Simulation summary

bcc SF6 (Im-3m) by BSE on r²SCAN -> linear dichroism of the S K edge 0.00 Mb, depth of the S K edge's first peak under the conduction band by the Bethe-Salpeter equation 2.4 eV